Computed values

Crystal & Space group & Theory & Result \\
\hline
Sn₂MgGeO₄ & I4mm & optB88-vdW & unit cell volume 272.8 Å³; number of atoms in the cell 16; volume per atom 17.05 Å³ \\
La4Ir4Zn3Pd & P2/m & DFT-r2SCAN & unit cell volume (12 atoms) 230.4 Å³ \\
V₃CeCs₂F₁₂ & R-3m & r2SCAN+U & unit cell volume (hexagonal axes) 919.6 Å³; number of formula units Z 3 \\
ScRuMoO6 & Cmm2 & DFT-r2SCAN & unit cell volume (36 atoms) 404.3 Å³ \\
MgCdSSe & R3m & DFT-PBEsol & volume of the unit cell (hexagonal axes, 12 atoms) 302.9 Å³ \\
Ga₂Mg₂Se₃Te₂ & P-3m1 & PET-OMAD-S+D3(BJ) (machine-learned potential) & volume of the unit cell 218.4 Å³; number of atoms in the cell 9 \\
Nb₃LaO₆ & P6₃/mcm & DFT-r2SCAN & volume of the unit cell 545.2 Å³; number of formula units Z 4 \\
MnNa₂O₄ & Cmcm & r2SCAN+U+rVV10 & cell volume V 368.5 Å³; number of formula units Z 4; volume per atom 13.16 Å³ \\
BiSbO₄ & Cmmm & DFT-r2SCAN & cell volume 171.2 Å³; number of atoms in the cell 12 \\
TiNbCN & P4/mmm & rev-vdW-DF2 & unit cell volume 41.64 Å³; number of formula units Z 1 \\
NbTa₂Ge₃Si₃ & C2 & DFT-PBEsol & unit cell volume 271.4 Å³; number of formula units Z 2 \\
Fe₂CoCsCl₈ & P-1 & r2SCAN+U+rVV10 & cell volume 326.8 Å³; number of formula units Z 1 \\
LaNi2PtB & Imma & DFT-r2SCAN & volume of the conventional unit cell (Z = 4) 313.4 Å³; volume per atom 15.67 Å³ \\
NbTiO₄ & Cmmm & DFT-PBEsol & conventional cell volume 132.2 Å³; number of formula units Z 2; volume per atom 11.02 Å³ \\
Tl9Sb2AsS9 & P3m1 & MACE-MPA-0 (machine-learned potential) & unit cell volume 631.0 Å³; number of formula units Z 1 \\
Y₂C electride & - & DFT-r2SCAN & conventional cell volume (hexagonal axes, Z = 3) 208.4 Å³ \\
geikielite (TiMgO₃) & R-3 & r2SCANh & unit cell volume (hexagonal axes) 304.5 Å³; number of atoms in the cell 30 \\
In₄AuNi₃Sr₄ & Pm & MACE-MPA-0 (machine-learned potential) & cell volume V 297.1 Å³; number of atoms in the cell 12 \\
Li₃N & P6/mmm & DFT-r2SCAN & unit cell volume 43.51 Å³; number of formula units Z 1 \\
Ni₄Co₈WTaTi₂ & Fmm2 & PET-OMat-S (machine-learned potential) & cell volume (64 atoms) 749.1 Å³ \\
Au₄RhSc₅ & P4/mmm & SevenNet-l3i5 (machine-learned potential) & unit-cell volume 193.2 Å³; number of formula units Z 1 \\
ζ-Nb₂O₅ & - & MACE-MPA-0 (machine-learned potential) & unit cell volume 359.8 Å³; number of atoms in the cell 28; volume per atom 12.85 Å³ \\
SnHf₂ & I4/mmm & DFT-r2SCAN & unit cell volume (6 atoms) 130.0 Å³ \\
HgCd₂ZnSe₄ & Pmm2 & DFT-r2SCAN & unit cell volume 218.7 Å³; number of atoms in the cell 8 \\